mBEEF run on SnGeTa2O6 (space group C2) finished: V/N = 16.3 Å^3/atom